DFT results

formula & theory & energy per unit area to separate the interface into unrelaxed slabs [J/m^2] & interlayer distance [Å] & WF of the contact [eV] & E$_{vac}$(with sheet) − E$_{vac}$(without sheet) [eV] \\
\hline
Sn (100)–monolayer α-In$_2$Se$_3$ (octahedral In down) interface & r²SCAN+rVV10 & 0.461 & 3.091 & 4.182 & -0.348 \\